junction between Al$_{0.4375}$Ga$_{0.5625}$As and Ge on Ge(110) by HSE06+SOC → hole barrier from the first layer into the second -0.875 eV, calculated first layer's gap 1.923 eV, calculated second layer's gap 0.716 eV
junction between KTaO$_{3}$ and LaGa$_{0.5}$Sc$_{0.5}$O$_{3}$ on SrHf$_{0.5}$Ti$_{0.5}$O$_{3}$(001) by a dielectric-dependent hybrid+SOC → hole barrier from the first layer into the second -0.072 eV, calculated first layer's gap 3.755 eV, calculated second layer's gap 6.508 eV
junction between K$_{0.5}$Na$_{0.5}$NbO$_{3}$ and La$_{0.5}$Y$_{0.5}$ScO$_{3}$ on LaScO$_{3}$(001) by a dielectric-dependent hybrid+SOC → hole barrier from the first layer into the second 0.295 eV, calculated first layer's gap 2.84 eV, calculated second layer's gap 6.18 eV
junction between La$_{0.5}$Bi$_{0.5}$Al$_{0.25}$Sc$_{0.75}$O$_{3}$ and KTaO$_{3}$ on SrTiO$_{3}$(001) by a dielectric-dependent hybrid+SOC → hole barrier from the first layer into the second 1.21 eV, calculated first layer's gap 3.63 eV, calculated second layer's gap 3.85 eV